Task: estimate the DFT-r2SCAN result for FeNi (C2/m).
Answer: magnetization 1.86 T and Fermi-level spin polarization -63 %
In experiments on FeNi (Fm-3m), the saturation magnetisation is 1.596 T (298 K).

Q: What does DFT-r2SCAN give for the Y-Au compound Y5Au (C2/m)?
A: The magnetization is 0.097 T and the Fermi-level spin polarization is 26 %.

Task: estimate the DFT-r2SCAN result for CaNi2GeN (Cmcm).
Answer: magnetization 0.12 T and Fermi-level spin polarization -13 %

Task: estimate the r2SCAN+rVV10 result for Sr6PS4 (Cmcm).
Answer: magnetization 0.036 T and Fermi-level spin polarization 19 %

Task: estimate the r2SCAN+U result for Cu3MnO6 (Cmmm).
Answer: magnetization 0.056 T and Fermi-level spin polarization -5 %

Q: What does DFT-r2SCAN give for the Ca-La-Y compound Ca2LaY (P4mm)?
A: The magnetization is 0.054 T and the Fermi-level spin polarization is -42 %.

Q: What does r2SCAN+U give for potassium lithium uranium bromide (KLiUBr6) (P-31c)?
A: The magnetization is 0.073 T.

Q: What does DFT-r2SCAN give for W6MoCr (Cmmm)?
A: The magnetization is 0.024 T and the Fermi-level spin polarization is -2 %.

Q: What does DFT-r2SCAN give for titanium vanadium iron boride (Ti2VFe5B2) (P4/mbm)?
A: The magnetization is 0.057 T and the Fermi-level spin polarization is -49 %.

Q: What does DFT-r2SCAN give for the Fe-Ni-Rh compound Fe2Ni5Rh4 (C2/m)?
A: The magnetization is 1.17 T and the Fermi-level spin polarization is -57 %.

Task: estimate the DFT-r2SCAN result for ZnSc3N2 (P63/mmc).
Answer: magnetization 0.025 T and Fermi-level spin polarization -27 %

Q: What does r2SCAN+rVV10 give for C13H14CoN2O8S2 (P-1)?
A: The magnetization is 0.086 T.

Q: What does DFT-r2SCAN give for lanthanum manganese phosphide (LaMn4P12) (Im-3)?
A: The magnetization is 0.23 T and the Fermi-level spin polarization is -98 %.

Q: What does r2SCAN+U give for cerium uranium vanadium oxide (CeUVO6) (P-31c)?
A: The magnetization is 0.27 T.

Q: What does DFT-r2SCAN give for Rb3OsO4(OH)2 (P21/m)?
A: The magnetization is 0.060 T.

Q: What does DFT-r2SCAN give for ZrTiFe2 (Fm-3m)?
A: The magnetization is 0.27 T and the Fermi-level spin polarization is -27 %.